In4N2AsSb (space group Pmm2) by r²SCAN => unit-cell volume 180.5 Å³, number of atoms in the cell 8, volume per atom 22.57 Å³
NiFe₂Nb (space group P4/mmm, no. 123) by r²SCAN => unit-cell volume 50.20 Å³, number of atoms in the cell 4, volume per atom 12.55 Å³
GaNiPt₂ (space group I4/mmm, no. 139) by r²SCAN => unit-cell volume (8 atoms) 110.4 Å³
AlGa₃N₄ (space group I4̄2m, no. 121) by GFN1-xTB (tight binding) => unit-cell volume 204.1 Å³, number of formula units Z 2
Zn₈S₂Se₃Te₃ (space group Pmm2, no. 25) by GGA-PBE => unit-cell volume (16 atoms) 351.5 Å³, volume per atom 21.97 Å³
NbSb (space group P2₁3, no. 198) by HSE06 => unit-cell volume 157.7 Å³, number of formula units Z 4
Rb2AsSiH (space group P21/m) by PET-MAD-S 1.6 (machine-learned potential) => unit-cell volume 277.7 Å³, number of formula units Z 2
AlIrTaLi (space group F4̄3m, no. 216) by GGA-PBE => unit-cell volume 233.9 Å³, number of atoms in the cell 16
TlRbCl₃ (space group Fm3̄m, no. 225) by r²SCAN => unit-cell volume 1367 Å³, number of formula units Z 8
Ga4AlP2As3 (space group R3m) by GGA-PBEsol => unit-cell volume (hexagonal axes) 649.9 Å³, number of formula units Z 3, volume per atom 21.66 Å³
PbNiRhCd (space group F4̄3m, no. 216) by HSE06 => unit-cell volume 263.5 Å³, number of formula units Z 4
AlGaNi₂ (space group P4/mmm, no. 123) by MACE-MPA-0 (machine-learned potential) => unit-cell volume 48.81 Å³, number of atoms in the cell 4
HfGaN₂ (space group C2/m, no. 12) by r²SCAN => unit-cell volume 1225 Å³, number of formula units Z 24
Ga₂Al₂Mn₃YO₁₂ (space group C2/m, no. 12) by r²SCAN (remark: not the ground state) => unit-cell volume 382.9 Å³, number of formula units Z 2, volume per atom 9.573 Å³
SrLaBi (space group Imm2) by r²SCAN => unit-cell volume 440.3 Å³, number of formula units Z 4, volume per atom 36.69 Å³
antifluorite Li₂Te (space group Fm3̄m, no. 225) by GGA-PBEsol => unit-cell volume (12 atoms) 266.1 Å³